Formula  Space group  Functional  Result
LiTlNpS₃  Cmcm  r²SCAN  cohesive energy Ec 4.27 eV/atom; mass density 6.14 g/cm³; formation energy E_f calculated with spin–orbit coupling (SOC) -1.407 eV/atom
Ac₃SiSe₂  Immm  r²SCAN+rVV10  bare intraband plasma frequency ħω_p 3.47 eV; minimum unscreened plasma energy over polarizations 3.36 eV; energy of the lowest-lying plasmon 12.00 eV; solar-weighted absorptance of an optically thick sample 67 %; visible light transmission (VLT) through a 10 nm film 60 %; bandwidth of hyperbolic dispersion 0.00 eV
VNiSi₂  Cmmm  r²SCAN  mass density 5.67 g/cm³; formation energy ΔEcp relative to the most competing phases 53 meV per atom; cohesive energy Ec 5.14 eV/atom; Fermi-level density of states 0.36 per eV per atom
Y₂Rh₃PdGe₄  P-4m2  r²SCAN  bare intraband plasma frequency ħω_p 4.05 eV; minimum unscreened plasma energy over polarizations 2.53 eV; energy of the lowest-lying plasmon 17.06 eV; −Re(ε)/Im(ε) at a wavelength of 633 nm 0.35; solar-weighted absorptance of an optically thick sample 40 %; visible light transmission (VLT) through a 10 nm film 38 %